DFT results

- monoclinic La$_7$Pd$_{17}$P$_{12}$ in C2/m: r2SCAN energy above the hull (EAH) 18 meV per atom, cohesion energy 4.91 eV/atom, Fermi-level density of states 0.47 per eV per atom, bare Sommerfeld coefficient 40.3 mJ/(mol K²), density ρ 8.15 g/cm^3
- K2Na2ZnP2 in R-3m: r2SCAN, harmonic r2SCAN first phonon gap ω$_{top}$/ω$_{bottom}$ (no gap = 1) 1.66, zero-point energy (r2SCAN) 26.7 meV per atom, r²SCAN-calculated S$_{vib}$ at 298 K 280.0 J/(mol K)
- monoclinic TaPt$_2$Cu$_2$ in C2/m: r2SCAN energy above the hull (EAH) 63 meV per atom, cohesion energy 5.87 eV/atom, Fermi-level density of states 0.24 per eV per atom, bare Sommerfeld coefficient 2.80 mJ/(mol K²), density ρ 16.27 g/cm^3, heat of formation with spin-orbit effects included -0.440 eV/atom
- rhombohedral GdSc$_{15}$O$_{24}$ in R$\bar{3}$: a learned potential, quasi-harmonic to first order, at constant pressure, without any electrons' part, on a structure that the potential relaxed and DFT didn't heat capacity at constant pressure at 300 K by a learned potential 756 J/(mol K)
- cubic LaScAgGa in F$\bar{4}$3m: r2SCAN energy above the hull (EAH) 97 meV per atom, cohesion energy 3.82 eV/atom, Fermi-level density of states 0.75 per eV per atom, bare Sommerfeld coefficient 7.04 mJ/(mol K²), density ρ 6.32 g/cm^3
- cubic ZrMoV$_4$ in F$\bar{4}$3m: PBEsol+DMFT γ 30.444 mJ/(mol K²)
- TiZn2Al5 in C2/m, -1% biaxial strain in the (010) plane: PBEsol+DMFT γ 6.320 mJ/(mol K²)
- rhombohedral Pd$_2$Co$_3$Ni$_2$ in R3m: PBEsol+DMFT γ 210.98 mJ/(mol K²)
- trigonal TaVN$_2$ in P31m: PBEsol+DMFT γ 1.132 mJ/(mol K²)
- SrCaMgAsSb in Cmc21: r2SCAN lowest zone-center optical phonon frequency (negative if imaginary) 59.09 cm-1, directionally averaged linear coefficient of thermal expansion (CTE) at 300 K 12.78 ppm/°C, overall Grueneisen parameter (T = 300 K) 1.153, heat capacity at constant pressure (300 K) 120.35 J/(mol K), third-law entropy at 298.15 K 183.80 J/(mol K)
- Ti6GaC in R-3: PBEsol+DMFT γ 26.200 mJ/(mol K²)
- CrGa in R-3m: r2SCAN energy above the hull (EAH) 59 meV per atom, cohesion energy 3.23 eV/atom, Fermi-level density of states 0.34 per eV per atom, bare Sommerfeld coefficient 1.58 mJ/(mol K²), density ρ 6.78 g/cm^3